First-principles data

According to PET-OMat-S (machine-learned potential), Zr$_{4}$NiPtGe$_{2}$Si$_{2}$ [Cm, no. 8] has a conventional cell volume (Z = 2) of 342.7 Å³.
According to hybrid DFT (HSE06), SrRhSn [P4/nmm] has a conventional cell volume (6 atoms) of 154.6 Å³.
According to DFT (r2SCAN), ZrCdZn2 [F-43m] has a conventional cell volume (16 atoms) of 284.3 Å³.
According to r²SCAN+U, ErCrF6 [Fm-3m] has a conventional cell volume (32 atoms) of 529.9 Å³.